Q: What does DFT (r2SCAN) give for AgFSrTe [P4/nmm]?
A: The heat of formation is -2.16 eV per atom.

Task: estimate the r²SCAN+rVV10 result for C14H14N4O3S [P2_1].
Answer: electron effective mass along the b axis 1.5 m₀ and electron effective mass along a 2.8 m₀

Task: estimate the PBEsol+SOC result for AlMn [Pm-3m] (-0.75% uniaxial strain along [111]).
Answer: net magnetization 0.93 μB/atom

Q: What does DFT (PBEsol) give for Pt3AuSn8 [R-3] (at 4.5 GPa)?
A: The electronic DOS in a window of about ±0.4 eV centered on the Fermi energy is 0.481 states/eV per atom.

Task: estimate the DFT (r2SCAN) result for CoSc3Sn2 [Pnma].
Answer: calculated energy gap 0.00 eV

Task: estimate the DFT (r2SCAN) result for CaGe2MnPt [I-4m2].
Answer: minimum Ge–Ge interatomic distance 2.49 Å, minimum manganese–germanium bond distance d_min 2.53 Å, minimum platinum–germanium bond distance d_min 2.53 Å and minimum calcium–germanium bond distance d_min 3.17 Å

Task: estimate the DFT (r2SCAN) result for CaIrZn [C2/m].
Answer: CIE 1976 lightness 77, a* -2, b* 1 and chroma in the CIE L*a*b* colour space 2

Q: What does r²SCAN+rVV10 give for Nb2PtTe6 [C2/m]?
A: The Re ε_r at 633 nm wavelength is 11 and the imaginary part of the relative permittivity at 633 nm is 12.

Q: What does r²SCAN with spin–orbit coupling give for K2Ag2SrCl6 [C2/m]?
A: The spin splitting of the valence band is 0.00 meV, the valence-band spin-splitting constant is 0.00 eV Å, the conduction-band spin splitting is 0.00 meV and the coefficient α of the linear-in-k spin splitting in the conduction band is 0.00 eV Å.

Q: What does GFN1-xTB (tight binding) give for CSi7 [Cm]?
A: The electronic DOS in a window of about ±0.2 eV centered on the Fermi energy is 0.112 states/eV per atom.

Q: What does DFT (r2SCAN) give for Sr2Rh3Sb4 [Fmmm]?
A: The DOS at E_F with SOC is 0.43 per eV per atom.

Task: estimate the DFT (PBEsol) result for CGe2Os2Y2 [C2/m].
Answer: heat of formation -0.63 eV per atom

Task: estimate the DFT (r2SCAN) result for B2K3Nb3O12 [P-62m].
Answer: O 2p orbital occupancy per atom 4.9 and normalized first moment of the occupied O 2p projected density of states about the VBM -2.36 eV

Task: estimate the hybrid DFT (HSE06) result for interstitial F in amorphous Si3N4 (mean over sites, Fermi level at the valence band's top, against F2 molecules) (remark: this method failed its lab check in oxides; a learned potential made the glass).
Answer: defect formation energy (q = -1) -0.69 eV

Task: estimate the DFT (r2SCAN) result for Cu2Ga3Mg [Immm].
Answer: ħω_p 6.05 eV, v_F,rms 8.70 ×10⁵ m/s, λ × ρ_0 12.4 ×10⁻¹⁶ Ω m², minimum plasma energy ħω_p 5.18 eV, plasma frequency along the direction where it is highest 7.14 eV and product of resistivity and electron mean free path along the most favourable axis 9.28 ×10⁻¹⁶ Ω m²

In experiments on MgO3Si (Pnma), the shear modulus is 184.2 GPa (perovskite (GdFeO3 type), Hill average). In experiments on MgO3Si (phase not stated), the Young's modulus is 90 GPa (ceramic).
Q: What does DFT (r2SCAN) give for bridgmanite (MgO3Si)?
A: The shear modulus μ is 177 GPa and the E is 432 GPa.

Q: What does DFT (r2SCAN) give for Ge4La3Ni4 [Immm]?
A: The volume per atom is 19.3 Å^3/atom.

Task: estimate the DFT (PBEsol) result for AlGaS4Tl2 [I-42m].
Answer: lowest zone-centre optic mode frequency (negative when imaginary) -52.78 cm^-1

Q: What does DFT (r2SCAN) give for Cs3RbS2 [P-4m2]?
A: The lowest zone-centre optic mode frequency (negative when imaginary) is 38.21 cm^-1, the mean electronic dielectric constant ε_∞ is 3.206, the long-wavelength refractive index n_∞ averaged over polarisation directions is 1.790 and the Δn (n_e − n_o) is 0.000.

Task: estimate the DD-r²SCANH result for NbO5Ta [C2].
Answer: calculated largest energy gap near the Fermi level 4.781 eV and calculated energy gap between occupied and unoccupied states 4.781 eV

Q: What does HSE06 with spin–orbit coupling give for electron transport in BaLa2S5Zn [I4/mcm]?
A: The S at carrier concentration 1e+18 cm⁻³ and T = 600 K is -506 μV K⁻¹, the S at carrier concentration 1e+19 cm⁻³ and T = 600 K is -311 μV K⁻¹, the S at carrier concentration 1e+20 cm⁻³ and T = 600 K is -140 μV K⁻¹ and the S at carrier concentration 1e+21 cm⁻³ and T = 600 K is -39 μV K⁻¹.

Task: estimate the hybrid DFT (HSE06) result for PbSrTe2 [R-3m].
Answer: calculated minimum vertical band gap 2.139 eV

Task: estimate the strained cells' stresses (r²SCAN) result for AuCaSbSr [P4/nmm] (temperature: 300, bands: hse06, carriers: holes, doping: 19).
Answer: AMSET input longitudinal modulus 80 GPa

Q: What does r²SCAN with spin–orbit coupling give for CCoPdSc2 [P4/mmm]?
A: The Co orbital magnetic moment (spin quantization axis along c) is 0.048 μ_B.

Q: What does DFT (PBEsol) give for CN2Ti6Zr3 [C2/m] (+2.4% biaxial strain in the (001) plane) (remark: without LO-TO splitting)?
A: The highest optical phonon frequency at Γ is 655 cm^-1.

Task: estimate the hybrid DFT (HSE06) result for substitutional As on the Si site paired with substitutional P on the Si site in 4H-CSi (remark: shallow levels aren't counted).
Answer: most positive stable net charge 2 e and min. stable charge state 0 e

Q: What does r²SCAN with spin–orbit coupling give for Ag3F7Mg2 [I4/mmm]?
A: The spin splitting of the valence band is 0.00 meV, the valence-band spin-splitting constant is 0.00 eV Å, the conduction-band spin splitting is 0.00 meV and the coefficient α of the linear-in-k spin splitting in the conduction band is 0.00 eV Å.

Task: estimate the r²SCAN+rVV10 with HSE06 band edges result for a CsH (100)/RbO (001) stack, coincidence cell 2.
Answer: VBM of the film relative to the substrate -2.05 eV and CBM of the film relative to the substrate -2.32 eV

Task: estimate the DFT (r2SCAN) result for MoPd3Te2Se6 [P1].
Answer: heat of formation -0.30 eV per atom

Task: estimate the BEEF-vdW result for substitutional Ni on the Co site in Co2GeZn [P4/mmm] (1 in 16) (remark: doubtful: the cells may be in different spin or electronic states, so their differences needn't come from the stated change).
Answer: electronic DOS in a window of about ±0.4 eV centered on the Fermi energy 0.597 states/eV per atom

Task: estimate the r²SCAN with HSE06 band edges result for a missing Hg atom in CdHgO2 [R-3m] (remark: further charges may be stable).
Answer: 0–0 transition energy for electron capture starting from charge state +2 1.45 eV

Q: What does rVV10 give for a neutral missing F atom (site 1 of 6) in BaF12Rh2 [P-1] (30-atom cell, from the pure elements)?
A: The ΔE_f is 2.41 eV.